{"formula": "BaCa₂(AsO₄)₂", "sg": "R-3, rhombohedral", "xc": "DFT-r2SCAN", "E_above_hull [meV atom⁻¹]": 19, "energy of cohesion [eV per atom]": 5.15, "crystal density [g/cm3]": 4.68}
{"formula": "Ta₃Ni", "sg": "Pm-3n, cubic", "xc": "EAM (force field)", "modulus of rigidity (Hill average) [GPa]": 39.03, "Hill-averaged Young's modulus [GPa]": 107.0, "C11 [GPa]": 274.8, "C12 [GPa]": 70.50, "C44 [GPa]": 17.77, "VRH Poisson's ratio": 0.371}
{"formula": "C₁₂H₈CuIN₂", "sg": "P-1, triclinic", "xc": "r²SCAN+rVV10", "calculated min. direct gap (incl. SOC) [eV]": 0.93}
{"formula": "Sr₁₃Mn₈O₃₀", "sg": "P-1, triclinic", "xc": "r²SCAN+U shifted to the HSE06 gap", "calculated absorption onset relative to the band gap [eV]": 0.10, "direct absorption edge (α = 10 μm⁻¹) [eV]": 1.74, "direct optical absorption coefficient α at λ = 589 nm [per μm]": 11, "photovoltaic efficiency limit of a 0.5 μm film from direct optical transitions [%]": 29.0}